DFT results

| crystal | space group | functional | distance to the convex hull [meV per atom] | cohesive energy of the solid [eV/atom] | mass per unit volume [g cm⁻³] |
|---|---|---|---|---|---|
| RbAs4O6F | P6/mmm, #191 | r2SCAN+rVV10 | 62 | 4.09 | 3.96 |